CuTiSnS4 (Imma)
functional: r2SCAN meta-GGA
3d orbital population per Cu atom (occupied states): 9.7
mean energy of the filled copper 3d states measured from the Fermi level: -2.24 eV
3d orbital population per Ti atom (occupied states): 2.6
mean energy of the filled titanium 3d states measured from the Fermi level: -2.98 eV
5s orbital population per Sn atom (occupied states): 1.4
mean energy of the filled tin 5s states measured from the Fermi level: -7.75 eV

C16H16Ag2F6N2O6S4 (P-1)
functional: r²SCAN+rVV10
average QTAIM atomic volume of F: 15.5 Å^3

FrSbS3 (P21)
functional: r²SCAN+rVV10
V/N: 32.6 A^3/atom

PtAlTaO6 (P42nm)
functional: HSE06 hybrid DFT
electronic contribution to the dielectric constant: 5.18
n: 2.28
birefringence magnitude: 0.156
reflectance in the transparent region below the gap: 0.152
electronic polarizability: 13.1 Å³ per formula unit

CsTi2OTe2 (P4/mmm)
functional: DFT (PBEsol)
mass per unit volume: 5.73 g/cm3
E_compound − E_competing phases: -25 meV atom⁻¹
DOS at the Fermi level: 0.38 per eV per atom

EuYSi4N7 (P63mc)
functional: r2SCAN meta-GGA
remark: has imaginary modes
lowest phonon frequency ω_min (imaginary shown as negative): -92 cm^-1
phonon cutoff frequency: 1062 cm^-1
highest LO phonon frequency at Γ: 1062 cm^-1

MgAl2SiN4 (I-42m), Mg on the Al site, growth conditions giving the lowest defect formation energy
functional: r²SCAN with HSE06 band edges
remark: further charges may be stable
defect formation energy at mid-gap: 0.89 eV

SrNb8O14 (Pbam)
functional: HSE06 with spin–orbit coupling
a-axis electrical conductivity per relaxation time σ/τ of the undoped material at 600 K: 0.0012 ×10¹⁸ per Ω m s
a-axis electrical conductivity per relaxation time σ/τ of the undoped material at 900 K: 0.033 ×10¹⁸ per Ω m s
intrinsic electrical conductivity in the b direction divided by the relaxation time at 600 K: 0.0012 ×10¹⁸ per Ω m s
intrinsic electrical conductivity in the b direction divided by the relaxation time at 900 K: 0.034 ×10¹⁸ per Ω m s
undoped electrical conductivity over relaxation time along the c axis at 600 K: 0.0031 ×10¹⁸ per Ω m s
undoped electrical conductivity over relaxation time along the c axis at 900 K: 0.097 ×10¹⁸ per Ω m s

RbAsTe2 (R3m)
functional: PET-OMAD-S (machine-learned potential)
bulk modulus K: 29 GPa

CsTa3O6(SeO3)2 (P-3m1)
functional: HSE06 hybrid DFT
computed E_g^dir: 4.18 eV
computed electronic band gap E_g with SOC included: 4.10 eV
computed smallest direct gap including spin–orbit coupling (SOC): 4.10 eV

Rb6U2Mo4O21 (P-1)
functional: r2SCAN meta-GGA
convex hull distance ΔE_hull: 0.0 meV atom⁻¹
cohesive energy: 5.49 eV/atom
mass per unit volume: 4.76 g/cm3
formation energy per atom including spin-orbit coupling: -2.536 eV/atom

tetragonal AgInS2(103) deposited on tetragonal CuAlTe2(103)
functional: r²SCAN+rVV10
work of separation: 1.49 J m-2
min. cross-interface atomic distance: 2.28 Å
dipole-induced energy shift at the interface: 0.35 eV